monoclinic Al4Na3KSe6 in C2/m by r2SCAN+rVV10 -> magnitude of the Al quadrupole coupling constant 12.1 MHz, highest NQR transition frequency for Al 3.64 MHz
rhombohedral NbTi3C2 in R-3m by r2SCAN -> magnitude of the Nb quadrupole coupling constant 1.67 MHz, highest NQR transition frequency for Nb 0.279 MHz
monoclinic Zn2PtCa2 in C2/c by r2SCAN -> magnitude of the Zn quadrupole coupling constant 22.4 MHz, highest NQR transition frequency for Zn 6.45 MHz